With PBE+U, we obtain for MgV2Nb2O9 (Cmc2_1) a unit cell volume (56 atoms) of 631.7 Å³ and a volume per atom of 11.28 Å³.
With EAM (force field), we obtain for awaruite (FeNi3) a unit cell volume of 44.40 Å³ and a number of formula units Z of 1.